{"formula": "monoclinic KLiCuBr3", "sg": "C2/m", "xc": "r2SCAN+rVV10 shifted to the HSE06 gap", "refractive index n (λ → ∞)": 1.73, "electronic dielectric constant": 3.00, "n(589 nm)": 1.77, "Δn(λ → ∞)": 0.038, "589 nm birefringence": 0.040, "V-number": 29}
{"formula": "Ca2GdRuO6", "sg": "Pc", "xc": "r2SCAN shifted to the HSE06 gap", "refractive index n (λ → ∞)": 2.20, "electronic dielectric constant": 4.85, "n(589 nm)": 2.32, "Δn(λ → ∞)": 0.050, "589 nm birefringence": 0.068, "V-number": 11}
{"formula": "MgSnGe2Cl8", "sg": "P-1", "xc": "r2SCAN+rVV10 shifted to the HSE06 gap", "refractive index n (λ → ∞)": 2.03, "electronic dielectric constant": 4.12, "n(589 nm)": 2.11, "Δn(λ → ∞)": 0.046, "589 nm birefringence": 0.045, "V-number": 17}
{"formula": "W3MoTe8", "sg": "P-6m2", "xc": "r2SCAN shifted to the HSE06 gap + SOC", "refractive index n (λ → ∞)": 3.83, "electronic dielectric constant": 14.6, "n(589 nm)": 4.37, "Δn(λ → ∞)": 0.793, "589 nm birefringence": 0.768, "E_onset (direct absorption, α = 1/μm) [eV]": 1.16}
{"formula": "CsGaCrF6", "sg": "Imma", "xc": "r2SCAN+U shifted to the HSE06 gap", "refractive index n (λ → ∞)": 1.49, "electronic dielectric constant": 2.21, "n(589 nm)": 1.50, "Δn(λ → ∞)": 0.010, "589 nm birefringence": 0.007, "V-number": 43}
{"formula": "monoclinic C10H10Br2Cl4CuN2", "sg": "C2/c", "xc": "r2SCAN+rVV10 shifted to the HSE06 gap", "refractive index n (λ → ∞)": 1.74, "electronic dielectric constant": 3.02, "n(589 nm)": 1.78, "Δn(λ → ∞)": 0.087, "589 nm birefringence": 0.097, "V-number": 23}
{"formula": "orthorhombic Cd2ZnS3", "sg": "Imm2", "xc": "r2SCAN shifted to the HSE06 gap", "refractive index n (λ → ∞)": 2.30, "electronic dielectric constant": 5.27, "n(589 nm)": 2.45, "Δn(λ → ∞)": 0.015, "589 nm birefringence": 0.014, "E_onset (direct absorption, α = 1/μm) [eV]": 2.42}
{"formula": "orthorhombic silver bismuth telluride", "sg": "Pnma", "xc": "r2SCAN shifted to the HSE06 gap + SOC", "refractive index n (λ → ∞)": 4.55, "electronic dielectric constant": 20.7, "n(589 nm)": 4.43, "Δn(λ → ∞)": 0.476, "589 nm birefringence": 1.012, "E_onset (direct absorption, α = 1/μm) [eV]": 0.76}
{"formula": "hexagonal Ca7H12At2", "sg": "P-6", "xc": "r2SCAN shifted to the HSE06 gap", "refractive index n (λ → ∞)": 2.13, "electronic dielectric constant": 4.52, "n(589 nm)": 2.22, "Δn(λ → ∞)": 0.027, "589 nm birefringence": 0.041, "V-number": 17}
{"formula": "monoclinic Sc2PdPtSb2", "sg": "Pm", "xc": "r2SCAN shifted to the HSE06 gap", "refractive index n (λ → ∞)": 3.94, "electronic dielectric constant": 15.5, "n(589 nm)": 4.63, "Δn(λ → ∞)": 0.007, "589 nm birefringence": 0.017, "E_onset (direct absorption, α = 1/μm) [eV]": 1.39}
{"formula": "NaCdBr3", "sg": "R-3", "xc": "r2SCAN+rVV10 shifted to the HSE06 gap", "refractive index n (λ → ∞)": 1.86, "electronic dielectric constant": 3.48, "n(589 nm)": 1.91, "Δn(λ → ∞)": 0.011, "589 nm birefringence": 0.012, "V-number": 27}
{"formula": "triclinic Rb2SnSe2S", "sg": "P-1", "xc": "r2SCAN+rVV10 shifted to the HSE06 gap", "refractive index n (λ → ∞)": 2.04, "electronic dielectric constant": 4.18, "n(589 nm)": 2.15, "Δn(λ → ∞)": 0.196, "589 nm birefringence": 0.242, "V-number": 12}